When K4ZnU3N8 in R-3m is calculated with DFT (r2SCAN), the ab-plane effective electron mass is 2.2 mₑ and the electron effective mass along the c axis is 3.6 mₑ.
When LaF$_3$ in P6$_3$/mmc is calculated with DFT (r2SCAN), the ab-plane effective electron mass is 32 mₑ.
We ran r²SCAN+rVV10 on AgNpRbS3 in Cmcm, orthorhombic and found that its effective mass of electrons along the crystallographic a axis is 3.0 mₑ and its electron effective mass along the c axis is 3.0 mₑ.
We ran r²SCAN+rVV10 on C$_{12}$H$_{15}$ClN$_2$OS in P-1 and found that its m$_e$* at 6° from b is 5.5 mₑ, its electron effective mass at 24° from the a axis is 7.2 mₑ and its electron effective mass at 10° from [101] is 13 mₑ.
We ran r²SCAN+rVV10 on Ba$_6$BiSb$_2$P in P2$_1$/c and found that its electron effective mass at 13° from [10−1] is 0.26 mₑ and its electron mass transverse to that direction is 0.31 mₑ.
When KIn$_4$Br$_5$ in I4/m is calculated with r²SCAN+rVV10, the ab-plane effective electron mass is 0.43 mₑ and the electron effective mass along the c axis is 0.33 mₑ.
We ran DFT (r2SCAN) on MgHfN2 in I41/amd and found that its ab-plane effective electron mass is 0.20 mₑ and its electron effective mass along the c axis is 1.4 mₑ.
We ran r²SCAN+rVV10 on FrAtCl$_2$ in R-3m and found that its ab-plane effective electron mass is 2.1 mₑ and its electron effective mass along the c axis is 0.41 mₑ.
We ran r²SCAN+rVV10 on Tl3Ce2NdS6 in C2/m and found that its electron effective mass at 5° from the a axis is 5.9 mₑ, its electron effective mass at 5° from the normal to the ab plane is 7.7 mₑ and its effective mass of electrons along the crystallographic b axis is 8.9 mₑ.
We ran DFT (r2SCAN) on Ac$_2$O$_2$(SO$_4$) in C2/c and found that its effective mass of electrons at an angle of 6° to the normal of the (100) plane is 0.44 mₑ, its effective mass m$_n$* for electrons 6° away from the c axis is 0.47 mₑ and its effective mass of electrons along the crystallographic b axis is 0.51 mₑ.
We ran r²SCAN+rVV10 on CsInP$_2$S$_7$ in C2 and found that its effective mass of electrons along the crystallographic b axis is 1.3 mₑ, its effective mass of electrons along the crystallographic a axis is 1.7 mₑ and its m$_e$* (⊥ ab) is 3.1 mₑ.
We ran DFT (r2SCAN) on Li3RhH6 in Pnma and found that its effective mass of electrons along the crystallographic b axis is 0.37 mₑ, its effective mass of electrons along the crystallographic a axis is 0.50 mₑ and its electron effective mass along the c axis is 0.75 mₑ.